Crystal; Space group; Case; Theory; Remark; Result
Cu₃In₂O₁₆P₄; P2₁/c, no. 14; at 600 K; DFT (r2SCAN); -; "lattice thermal conductivity 2.3 W/(m K); isotopically pure lattice thermal conductivity 2.3 W/(m K); lattice thermal conductivity in 100 nm grains 1.8 W/(m K); lattice thermal diffusivity 0.75 mm²/s; isochoric heat capacity 3.05 MJ/(m³ K); heat capacity weighted anharmonic linewidth percent of frequency 4.1"
F₆FeYb; R3̄, no. 148; -; r2SCAN+U; -; theoretical band gap 1.12 eV
TiTaC; Pnma; -; DFT (r2SCAN); -; volume 13.4 Å³/atom
AuI₄In; I4̄, no. 82; -; r2SCAN+rVV10 shifted to the HSE06 gap; -; "refractive index at long wavelengths 2.28; electronic permittivity 5.19; refractive index at 589 nm 2.48; birefringence at long wavelengths 0.004; birefringence at 589 nm 0.016; onset of direct absorption at 1 per μm 2.41 eV"
PtTiY; P4/nmm, no. 129; -; DFT-LDA; -; energy of formation -0.83 eV/atom
RbMn(CO3)2; P-1; -; hybrid DFT (HSE06); -; sizes of the largest moments within atomic spheres (Mn) 3.39 μB
Al₄V₅Zn; P4/mmm, no. 123; -; DFT (r2SCAN); The state that began with all its spins parallel has lost its moments, and lies 72 meV per spin above this order in r2SCAN, which is far less than parallel spins do in the model. So its spins don't follow the model, and none of these values can be relied on; "Neel temperature 1130 K; mean field temperature 1650 K; Curie Weiss temperature -1440 K; magnon bandwidth 600 meV; fastest magnon speed 160 km/s"
NiPS3; C2/m; (11-2) surface, ending in S over S, Ni, P and S; r2SCAN+rVV10; -; surface energy 0.49 J/m2
Rh₃Sr₂Zn; R3̄m, no. 166; -; DFT (r2SCAN); -; "colour CIELAB (L*) 81; colour CIELAB (a*) -2; colour CIELAB (b*) 5; colour CIELAB (C*) 5"
Co₃MgZn₂; C2/m, no. 12; -; DFT (r2SCAN); the magnetic order is undecided; net moment 0.82 μB/atom
Ta₅W₃; P4/mmm, no. 123; Sc_{Ta} center (site 3 of 3), 1 in 20; DFT (PBEsol); -; density of states within about 0.4 eV of the Fermi level 0.951 states/eV per atom
F₆In₂NaV; R3̄m, no. 166; -; r2SCAN + spin-orbit coupling; -; spin magnetisation 0.15 T